r²SCAN with HSE06 band edges run on 2H-copper indium oxide (space group P63/mmc, No. 194), Mg_Cu, at the chemical potential limit most favorable to the defect finished: defect formation energy with EF halfway between the VBM and CBM = 1.77 eV
r²SCAN run on Na4TeO5 (space group P-1) finished: high-frequency dielectric constant ε∞ = 2.86, ionic part of the relative permittivity = 9.49, refractive index = 1.69, optical birefringence = 0.080, below-gap reflectance = 0.066, optical polarizability = 11.1 Å³ per formula unit